r2SCAN+U run on Ti₁.₅V₂.₅O₇ (P1, no. 1), random solid solution finished: mean sizes of spin moments in atomic spheres (Ti) = 0.06 μB, mean sizes of spin moments in atomic spheres (V) = 1.36 μB